1. CaMg$_{2}$S$_{3}$ (P$\bar{3}$m1, no. 164): r²SCAN G 48.8 GPa, Young's modulus E 120 GPa, lateral contraction ratio ν 0.23, calculated density 2.64 g/cc, B 72.7 GPa, universal anisotropy factor A$_{U}$ 0.01
2. RhPtGe2 (Pmn21): r²SCAN G 81.2 GPa, Young's modulus E 211 GPa, lateral contraction ratio ν 0.30, calculated density 11.7 g/cc, B 170 GPa, universal anisotropy factor A$_{U}$ 0.18